* Cl₈MoRbTl₂ in P2/m: r2SCAN+U+rVV10 average net Bader charge per Rb atom 0.87 e, average net Bader charge per Tl atom 0.98 e, average net Bader charge per Mo atom 1.81 e, average net Bader charge per Cl atom -0.58 e
* Al₂Bi₂Cl₈Cu₂S₃ in P6₃/m: r2SCAN+rVV10 ⟨V_Bader⟩(Bi) 23.5 Å3, ⟨V_Bader⟩(Cu) 15.6 Å3, ⟨V_Bader⟩(Al) 4.5 Å3, ⟨V_Bader⟩(S) 23.8 Å3, ⟨V_Bader⟩(Cl) 31.0 Å3
* Cs₃HoPr₂Se₆ in C2/m: r2SCAN+rVV10 hole eff. mass (a direction) 0.60 mₑ, m*_h,b 0.60 mₑ, hole effective mass perpendicular to the ab plane 3.7 mₑ
* RbLiZnSe2 in I-4m2: r²SCAN static dielectric constant κ 9
* Nb2WSe2S4 in Cm: rev-vdW-DF2 D_calc 6.16 g cm⁻³, signed distance to the hull of all other phases (positive above) 34 meV/atom, DOS at the Fermi level 0.64 per eV per atom
* CsNaUCl6 in P-31c: r2SCAN+U depth of the opposite-spin VBM below the overall VBM 1.56 eV, energy separation between the spin-up and spin-down conduction band minima 0.91 eV
* C₂Hf₃In₂V in P3m1: r²SCAN n(In 5p) per atom summed over filled states 2.2, DOS-weighted average of E − E_F over occupied In 5p states -2.75 eV, n(C 2p) per atom summed over filled states 3.3, DOS-weighted average of E − E_F over occupied C 2p states -3.78 eV
* AlAu₄Cu₂Sn in R3̄m: r²SCAN (remark: metallic, and in good metals electrons carry most of the heat) bulk/shear modulus ratio 8.66, v_l 3.15 km s⁻¹, transverse elastic wave velocity v_t 1.00 km s⁻¹, mean sound velocity v_m 1.14 km s⁻¹, Debye temp. 133 K, amorphous limit of the lattice thermal conductivity 0.44 W/m·K
* Y2RuIrGa4 in Amm2: r²SCAN average imaginary part of the interband relative permittivity (800–2500 nm) 34
* BiIr₂SbZr₂ in Pm: r2SCAN shifted to the HSE06 gap long-wavelength index of refraction 3.86, electronic contribution to the dielectric constant 14.9, refractive index at a wavelength of 589 nm 4.68, double refraction at long wavelengths 0.002, refractive-index anisotropy at 589 nm 0.023, direct-transition absorption onset at α = 1 × 10⁴ cm⁻¹ 1.63 eV
* AgNd₃S₇Si in P6₃, at 300 K: r²SCAN median group velocity of heat-carrying phonons along the direction of highest thermal conductivity 1.8 km s⁻¹, median phonon scattering time for heat-carrying modes in the direction of best heat conduction 10 ps
* SmN in Fm-3m: r²SCAN electron DOS mass m_de 0.44 mₑ, N_c at 300 K 7.3e+18 cm^-3, effective mass of holes 0.44 mₑ, valence-band density-of-states effective mass 1.2 mₑ, 300 K effective density of valence-band states N_V 3.3e+19 cm^-3, energy separation between the two highest valence bands 0.00 eV
* F4̄3m InP(110)/I4̄2d CuAlTe₂(110) stack: r2SCAN+rVV10 with HSE06 band edges hole barrier from InP into CuAlTe₂ -0.41 eV
* MoN₄TiZr₂ in Cmmm: GGA-PBEsol min. optical phonon freq. at Γ (imag. as negative) 54.08 cm⁻¹
* CaGa₂P₂ in R3̄m: r²SCAN E above hull 0.0 meV/atom, E_coh per atom 3.72 eV/atom, D_calc 3.83 g cm⁻³ [expt.: CaGa2P2 (hexagonal, P63/mmc): density = 3.853 g/cm³ (single crystal, 200 K, X-ray density)]
* PoF4 in I41/amd: HSE calculated direct band gap 5.67 eV, calculated band gap with SOC 4.56 eV, calculated lowest direct bandgap including spin-orbit interaction 4.62 eV